DFT results

InIr2NiB (space group P4/mmm, #123) by r²SCAN → Ni–B nearest-neighbor distance 1.97 Å, Ir–B nearest-neighbor distance 2.06 Å, Ir–In nearest-neighbor distance 2.85 Å
Pu3YBa4O12 (space group P-1, #2) by r2SCAN+U → Pu–O nearest-neighbor distance 2.12 Å, Y–O nearest-neighbor distance 2.25 Å, Ba–O nearest-neighbor distance 2.79 Å
AsP (space group R3m, #160) by r2SCAN+rVV10 → As–P nearest-neighbor distance 2.42 Å
K6Ti2OS6 (space group P21/c) by r2SCAN+rVV10 → Ti–O nearest-neighbor distance 1.84 Å, Ti–S nearest-neighbor distance 2.23 Å, K–O nearest-neighbor distance 2.83 Å, K–S nearest-neighbor distance 3.05 Å
PtV2Ta (space group P42/mmc, #131) by r²SCAN → NN V–V separation 2.43 Å, NN Ta–Ta separation 2.53 Å, V–Pt nearest-neighbor distance 2.74 Å
Sc3Ni2CuAl3 (space group P-62m) by r²SCAN → Cu–Al nearest-neighbor distance 2.47 Å, Ni–Al nearest-neighbor distance 2.63 Å, Sc–Ni nearest-neighbor distance 2.71 Å
LaTaN3 (space group Cm) by r²SCAN → NN N–N separation 1.47 Å, Ta–N nearest-neighbor distance 1.86 Å, La–N nearest-neighbor distance 2.41 Å
Ga3Cu2Ti (space group Cmmm, #65) by r²SCAN → NN Cu–Cu separation 2.52 Å, Cu–Ga nearest-neighbor distance 2.60 Å, Ti–Ga nearest-neighbor distance 2.68 Å
RuSeS (space group Pmn21, #31) by r²SCAN → Ru–S nearest-neighbor distance 2.36 Å, Se–S nearest-neighbor distance 2.40 Å
AlAg5Mg4 (space group P4/mmm, #123) by r²SCAN → Ag–Al nearest-neighbor distance 2.75 Å, Mg–Ag nearest-neighbor distance 2.84 Å
PaTlLiS4 (space group P21/m, #11) by r²SCAN → Li–S nearest-neighbor distance 2.33 Å, Pa–S nearest-neighbor distance 2.59 Å, Tl–S nearest-neighbor distance 2.99 Å
GaNi2Zr2 (space group Immm, #71) by r²SCAN → NN Ni–Ni separation 2.37 Å, Ni–Ga nearest-neighbor distance 2.42 Å, Zr–Ni nearest-neighbor distance 2.71 Å
SnGa2Ag6 (space group C2/c, #15) by r²SCAN → Ag–Ga nearest-neighbor distance 2.70 Å, Ag–Sn nearest-neighbor distance 2.87 Å
Ag2InSe3 (space group Cc) by r2SCAN+rVV10 → Ag–Se nearest-neighbor distance 2.56 Å, In–Se nearest-neighbor distance 2.58 Å
V2Nb2C3 (space group C2/m, #12) by r²SCAN → V–C nearest-neighbor distance 2.02 Å, Nb–C nearest-neighbor distance 2.15 Å
Al3Ru2NiU3 (space group P-62m, #189) by r²SCAN → Ni–Al nearest-neighbor distance 2.54 Å, Ru–Al nearest-neighbor distance 2.72 Å, U–Ru nearest-neighbor distance 2.86 Å
LaNiN3 (space group C2/m) by r²SCAN → NN N–N separation 1.15 Å, Ni–N nearest-neighbor distance 1.67 Å, La–N nearest-neighbor distance 2.41 Å
Pb4SiO4Br4 (space group P21/c, #14) by r²SCAN → Si–O nearest-neighbor distance 1.63 Å, Pb–O nearest-neighbor distance 2.30 Å, Pb–Br nearest-neighbor distance 2.97 Å
Ga3NiSc3Si2 (space group P-62m, #189) by r²SCAN → Ni–Ga nearest-neighbor distance 2.52 Å, Ga–Si nearest-neighbor distance 2.54 Å, Sc–Ni nearest-neighbor distance 2.67 Å
AgPd3Mg4 (space group R-3m, #166) by r²SCAN → Mg–Pd nearest-neighbor distance 2.71 Å, Mg–Ag nearest-neighbor distance 2.78 Å
Ag4InF7 (space group P-1) by r²SCAN → In–F nearest-neighbor distance 2.06 Å, Ag–F nearest-neighbor distance 2.21 Å
tungsten trioxide (WO3) (space group P-421m, #113) by r²SCAN → W–O nearest-neighbor distance 1.74 Å
AlCuTeSe (space group Cc, #9) by r²SCAN → Al–Se nearest-neighbor distance 2.42 Å, Cu–Se nearest-neighbor distance 2.43 Å, Cu–Te nearest-neighbor distance 2.57 Å
CuNi2Sc4 (space group R-3m, #166) by r²SCAN → Sc–Ni nearest-neighbor distance 2.68 Å, Sc–Cu nearest-neighbor distance 2.76 Å